HSE06 fit to orders run on Li3CrO4 in Pmn2_1, No. 31, transition: Curie finished: mean-field Curie temperature from HSE06 energy mapping = 2 K, θCW (HSE06, fit to magnetic configurations) = 2 K, magnon bandwidth from HSE06 energy mapping = 2 meV, spin-wave stiffness constant from a fit to HSE06 energies of magnetic configurations = 4 meV Å²